Calculated properties

DFT (r2SCAN) gives Sc2Al2Ge2C [I4/mmm, No. 139] a density of states at the Fermi level of 0.095 per eV per atom.
r²SCAN+rVV10 predicts that Ca4Te3 [R-3m, No. 166] has a density of states at the Fermi level of 0.14 per eV per atom.
DFT (r2SCAN) predicts that Zr4AuZn5 [C2/m, No. 12] has a density of states at the Fermi level of 0.56 per eV per atom.
DFT (r2SCAN) predicts that Sr2AgO3 [Immm] has a density of states at the Fermi level of 0.10 per eV per atom.
DFT (r2SCAN) gives CaBi2TaO8 [Cmmm, No. 65] a density of states at the Fermi level of 0.15 per eV per atom.
DFT (r2SCAN) gives SrPt2AlSi [P4/nmm, No. 129] a density of states at the Fermi level of 0.54 per eV per atom.
DFT (r2SCAN) predicts that MnCoPtGa [F-43m, No. 216] has a density of states at the Fermi level of 0.25 per eV per atom.
DFT (r2SCAN) predicts that Ca5RhPd4 [P4/mmm] has a density of states at the Fermi level of 0.34 per eV per atom.
DFT (r2SCAN) predicts that Ba2AgSn7 [P-4m2, No. 115] has a density of states at the Fermi level of 0.37 per eV per atom.
DFT (r2SCAN) gives SrMgGa2Al [I-4m2, No. 119] a density of states at the Fermi level of 0.24 per eV per atom.
r²SCAN+rVV10 gives Fr2AuO2 [I4/mmm, No. 139] a density of states at the Fermi level of 0.40 per eV per atom.
r²SCAN+U predicts that SnMoO2 [P2/c] has a density of states at the Fermi level of 0.12 per eV per atom.
DFT (r2SCAN) gives MnIrCuGa [F-43m, No. 216] a density of states at the Fermi level of 0.31 per eV per atom.
DFT (r2SCAN) gives Sc2Ni2In [Cmmm] a density of states at the Fermi level of 0.58 per eV per atom.
DFT (r2SCAN) gives Hf4GeC2 [Cmcm, No. 63] a density of states at the Fermi level of 0.33 per eV per atom.
DFT (r2SCAN) predicts that Sc5Co2Te [I4/mcm] has a density of states at the Fermi level of 0.67 per eV per atom.